r2SCAN gives Ca₃Ru₂Ge₄ (space group C2/m, #12) a plasma frequency of 2.79 eV, a root-mean-square Fermi velocity of 3.79 ×10⁵ m/s, a resistivity–mean free path product (ρλ) of 25.4 ×10⁻¹⁶ Ω m², a plasma frequency along the direction where it is lowest of 1.80 eV, a plasma frequency along the direction where it is highest of 3.40 eV and a ρ × λ (best axis) of 17.8 ×10⁻¹⁶ Ω m².
r2SCAN gives Y₁₀NiZn₃ (space group P6₃/mmc, #194) a plasma frequency of 1.20 eV, a root-mean-square Fermi velocity of 1.62 ×10⁵ m/s, a resistivity–mean free path product (ρλ) of 60.3 ×10⁻¹⁶ Ω m², a plasma frequency along the direction where it is lowest of 1.18 eV, a plasma frequency along the direction where it is highest of 1.23 eV and a ρ × λ (best axis) of 55.6 ×10⁻¹⁶ Ω m².